{"formula": "CoS", "sg": "P4/nmm", "xc": "r2SCAN+rVV10", "dNN(Co–S) [Å]": 2.16}
{"formula": "Nd2Be2O5", "sg": "C2/c", "xc": "DFT (r2SCAN)", "cell volume per atom [A^3/atom]": 11.0}
{"formula": "Ag2ZnSnS4", "sg": "Pm", "xc": "r2SCAN+rVV10", "net magnetization [μB/atom]": 0.00}
{"formula": "AsSe2", "sg": "C2", "case": "T/K = 300", "xc": "r2SCAN+rVV10", "v_median of heat carriers along the axis of smallest κ [km/s]": 0.78, "median relaxation time τ of the heat carriers in the most thermally resistive direction [ps]": 11}
{"formula": "Co5Zn4", "sg": "I4/mmm", "xc": "DFT (r2SCAN)", "relative change in magnetic moment per unit volumetric strain, (dM/M)/(dV/V)": 0.54, "bulk modulus of elasticity [GPa]": 147}
{"formula": "CsPbVO4", "sg": "P21/m", "xc": "DFT (r2SCAN)", "energy above hull (E_hull) [meV atom⁻¹]": 10, "cohesive energy [eV/atom]": 5.00, "mass density [g/cm3]": 5.16, "formation energy with SOC [eV/atom]": -2.168}
{"formula": "Sr5Bi2Sb2", "sg": "Cmce", "xc": "DFT (r2SCAN)", "compression modulus [GPa]": 33}
{"formula": "Ba3Sc2WO9", "sg": "P-3m1", "case": "holes", "xc": "r2SCAN+SOC", "maximum PF/τ at 300 K [×10¹⁰ W/(m K² s)]": 26, "maximum PF/τ at 600 K [×10¹⁰ W/(m K² s)]": 45, "maximum PF/τ at 900 K [×10¹⁰ W/(m K² s)]": 53}
{"formula": "Zr4Ga2CN", "sg": "P-3m1", "xc": "DFT (r2SCAN)", "lightness in the CIE L*a*b* color space": 77, "a* coordinate in CIELAB color space": 0.00, "CIELAB b*": 0.00, "CIELAB chroma": 1}
{"formula": "NaInSe2", "sg": "R-3m", "xc": "DFT (r2SCAN)", "vib. free energy (50 K) [meV atom⁻¹]": 23, "vib. free energy (100 K) [meV atom⁻¹]": 17, "vib. free energy (200 K) [meV atom⁻¹]": -7, "vib. free energy (298 K) [meV atom⁻¹]": -42, "vib. free energy (600 K) [meV atom⁻¹]": -196, "vib. free energy (1000 K) [meV atom⁻¹]": -459}
{"formula": "Sr2RhF7", "sg": "P21/c", "xc": "DFT (r2SCAN)", "elastic tensor component C46 [GPa]": 1.9}
{"formula": "Au2InSn", "sg": "Pmmn", "case": "(100) surface, t_film = 6.4 Å", "xc": "DFT (PBEsol)", "work function Φ [eV]": 4.35}
{"formula": "Ba2SrCu2HgO6", "sg": "P4/mmm", "xc": "DFT (r2SCAN)", "dNN(Cu–O) [Å]": 1.95, "dNN(Hg–O) [Å]": 1.98, "dNN(Sr–O) [Å]": 2.60, "dNN(Ba–O) [Å]": 2.71}
{"formula": "C7H7BF3KO", "sg": "Pca21", "xc": "r2SCAN+rVV10", "dNN(H–C) [Å]": 1.08, "dNN(C–O) [Å]": 1.36, "C–C nearest-neighbor distance [Å]": 1.39, "dNN(B–F) [Å]": 1.42, "dNN(K–F) [Å]": 2.60}
{"formula": "Ba2MgP2", "sg": "Ibam", "case": "T/K = 300", "xc": "r2SCAN+rVV10", "median MFP of heat-carrying phonons [nm]": 30, "median heat-carrier speed [km/s]": 2.0, "median lifetime of heat-carrying phonons [ps]": 12}
{"formula": "SrGa2As2", "sg": "P2/m", "xc": "DFT (r2SCAN)", "mean LO phonon frequency ωLO [meV]": 24}
{"formula": "NiPdS2", "sg": "P-4m2", "xc": "DFT (r2SCAN)", "compression modulus [GPa]": 112}
{"formula": "MoCr5Ge2", "sg": "P-4m2", "xc": "DFT (r2SCAN)", "mean atoms-in-molecules (AIM) basin volume for Mo [Å3]": 14.8, "mean atoms-in-molecules (AIM) basin volume for Cr [Å3]": 10.9, "mean atoms-in-molecules (AIM) basin volume for Ge [Å3]": 15.3}
{"formula": "Co2NbMoS6", "sg": "R-3m", "xc": "r2SCAN+rVV10", "remark": "the magnetic order is undecided", "net magnetization [μB/atom]": 0.01}
{"formula": "AuGaTe2", "sg": "P1", "xc": "r2SCAN+rVV10", "cell volume per atom [A^3/atom]": 29.4}
{"formula": "Pd2AuAgSn4", "sg": "P-3m1", "xc": "DFT (r2SCAN)", "lattice parameter a [Å]": 4.191, "lattice constant c [Å]": 11.25, "mass density [g/cm3]": 9.627, "avg. NN distance rNN [Å]": 2.758, "shortest nearest-neighbor distance [Å]": 2.731}
{"formula": "cassiterite (SnO2)", "case": "Pd substituting for Sn", "xc": "r2SCAN with HSE06 band edges", "remark": "further charges may be stable", "FWHM at 300 K of the luminescence from electron capture by a centre of charge +1 [eV]": 0.46}
{"formula": "Co3NiAl3", "sg": "R3m", "xc": "DFT (PBEsol)", "lattice parameter a [Å]": 2.638, "lattice constant c [Å]": 41.79}
{"formula": "ScTi2Se4", "sg": "C2/m", "xc": "DFT (r2SCAN)", "elastic tensor component C46 [GPa]": 5.0}